r²SCAN run on Hf4Ru3Zn in Pmmm finished: lightness in the CIE L*a*b* color space = 78, CIE a* = 3, CIE b* = 5, C* (CIELAB color) = 6